Simulation summary

Crystal  Space group  Case  Functional  Remark  net magnetic moment μ [μB per atom]
orthorhombic GaHgAsCl2  Fddd  -  r2SCAN meta-GGA  -  0.00
monoclinic Ba4CuInBi4 intermetallic  Pm  -  r2SCAN meta-GGA  -  0.00
tetragonal SrFe2As2 (Sr-122)  I4/mmm  -  HSEsol  in its own antiferromagnetic order  0.00
orthorhombic ScZr3Co2 intermetallic  Pmc21  -  r2SCAN meta-GGA  -  0.00
AmOBr (americium oxybromide)  -  2D sheet  HSE06 hybrid DFT  -  2.00
orthorhombic MnPt2Al intermetallic  Cmmm  +1% isotropic strain within the (010) plane  HSE06 hybrid DFT  not the ground state  1.15
dhcp La  P63/mmc  -  r²SCAN+D3  -  0.00
rhombohedral lithium rhenium chloride Li2ReCl6  R-3  -  optB86b-vdW  -  0.33
triclinic potassium aluminum selenide K15Al17Se32  P1  -  r2SCAN meta-GGA  -  0.00
cubic strontium hydride Sr4H7  P-43m  -  r2SCAN meta-GGA  the magnetic order is undecided  0.09
monoclinic C12H10MnN2O6  C2/c  -  r²SCAN+rVV10  -  0.00
rhombohedral titanium tantalum niobium carbide Ti2TaNbC4  R-3m  -  r2SCAN meta-GGA  -  0.00
monoclinic MgSc2GeP4  Pm  -  r²SCAN+rVV10  -  0.00
Hf2CoP2  P63/mmc  -  r2SCAN meta-GGA  -  0.00
rhombohedral titanium vanadium molybdenum oxide TiVMo2O6  R3  -  SOGGA  doubtful: the run may have ended in a false, metastable or unconverged electronic or spin state  0.13
Sr2CuCl6  P21/c  -  r²SCAN+rVV10  -  0.11
MgGa2SnN4  I-4  -  r2SCAN meta-GGA  -  0.00
cubic potassium bismuth ruthenium oxide K2BiRuO6  Fm-3m  -  MS2  -  0.11
tetragonal TiFe2Pd9 intermetallic  P4/mmm  -  r2SCAN meta-GGA  -  0.76
hexagonal ordered Hf0.25Zr0.75  P63/mmc  -  r2SCAN meta-GGA  -  0.00
monoclinic NaTcO5As  C2/c  -  r2SCAN meta-GGA  -  0.38
trigonal barium indium chromium oxide BaInCr2O8  P-3  -  r²SCAN+U  -  0.08
monoclinic strontium cobalt oxide Sr2Co2O5  Cc  -  r2SCAN meta-GGA  -  0.00
wurtz-kesterite CZGS  -  -  r2SCAN meta-GGA  -  0.00
tetragonal TiGeVO6  P42nm  -  r²SCAN+U  -  0.00
orthorhombic thulium iron silicide TmFe3Si2  Pmmn  -  r2SCAN meta-GGA  4f moments left out  0.88
(001) wolframite-type ferric vanadate surface  P2/c  4.8 Å thin film  HISS  not the ground state  0.83
trigonal cesium cobalt arsenide CsCo20As6  P-3m1  -  r2SCAN meta-GGA  -  1.29
Pd13Ge2  P-1  -  r2SCAN meta-GGA  -  0.00
rhombohedral Cs3RbPb5PoC4O12F4  R3m  -  r2SCAN meta-GGA  -  0.00
orthorhombic potassium vanadium fluoride KV3F9  Amm2  -  r²SCAN+U  -  0.54
rhombohedral manganese titanium bromide MnTiBr6  R-3  -  LDA+U  -  0.62